Compound; Space group; Case; Method; Result
BaCdOSe; P6₃mc, #186; -; SevenNet-0 (machine-learned potential); "elastic stiffness constant C44 17.55 GPa; Voigt-Reuss-Hill Poisson ratio ν_VRH 0.337; longitudinal acoustic velocity (polycrystalline average) 3.637 km/s; S-wave velocity of the polycrystalline material 1.802 km/s; ΘD (elastic) 201.9 K"
Ba₂GeO₄; P2₁/c, #14; electrons as charge carriers; HSE06 with spin–orbit coupling; "thermopower S with 1e+18 carriers/cm³ at 900 K -518 μV/K; thermopower S with 1e+19 carriers/cm³ at 900 K -322 μV/K; thermopower S with 1e+20 carriers/cm³ at 900 K -144 μV/K"